Simulation summary

Task: estimate the RPBE result for the (0001) face of hexagonal Ru3Be [P63/mmc] (slab: large).
Answer: adsorption energy of CO calculated with the RPBE functional -1.90 eV